- AgZr6N4 (Cmcm, no. 63): r2SCAN states at the Fermi level 0.39 per eV per atom
- CsMn3O6 (C2, no. 5): r²SCAN+U mean electron mass 2.80 m_e
- SrIn4Ga (Cmcm, no. 63): r2SCAN interband ε2 (3 eV) 11, interband ε2 (5 eV) 2.4
- LaCoC (P42/mmc), neutral C-on-Co antisite, 24-atom cell: r²SCAN+rVV10 (remark: doubtful) density of states within about 0.4 eV of the Fermi level 0.355 states/eV per atom, spin polarisation near the Fermi level -5.38 %, net spin moment of the cell 1.471 μB, largest spin moment on one atom 1.585 μB
- Nb2FeB2 (Cmmm, no. 65): r2SCAN electrons per atom (filled shells, Nb 4d) 4.2, band centre from the Fermi level (filled shells, Nb 4d) -2.89 eV, electrons per atom (filled shells, Fe 3d) 6.6, band centre from the Fermi level (filled shells, Fe 3d) -2.33 eV, electrons per atom (filled shells, B 2p) 2.5, band centre from the Fermi level (filled shells, B 2p) -4.37 eV
- marsturite (NaCaMn3Si5O14(OH)): r²SCAN+U calculated least direct gap 3.61 eV
- La5RuTe4 (I4/m): r²SCAN+rVV10 unscreened plasma energy of free electrons 1.51 eV, least unscreened plasma energy over polarisations 0.89 eV, sunlight absorbed by an opaque piece 67 %, daylight through a 10 nm film 50 %, mean interband ε2 from 800 to 2500 nm 8.4
- NaCaSiO3(OH) (P21, no. 4), nitrogen-for-oxygen substitution (NO), on the 2a site, fractional coordinates 0.29, 0.69, 0.29: r²SCAN with HSE06 band edges emission width at 300 K (electron capture at charge 0) 0.97 eV
- Mg4IrCuSn2 (P-6m2): HSE06 (remark: doubtful: it includes the strain energy of another functional's geometry) energy of formation -0.31 eV/atom
- CaYTiPt2 (I-4m2, no. 119): r2SCAN resistivity from phonons at 300 K (in the basal plane) 59.71 μΩ cm, resistivity from phonons at 300 K (along c) 53.29 μΩ cm, electron-phonon coupling constant λ 0.388, electrons' mean free path at 300 K 3.667 nm
- Ba4PNI2 (P2/m, no. 10): HSE06 calculated band gap 1.77 eV
- ordered Ti0.75Hf0.25Al2 (P3m1, no. 156): HSE06 (remark: doubtful: it includes the strain energy of another functional's geometry) energy of formation -0.41 eV/atom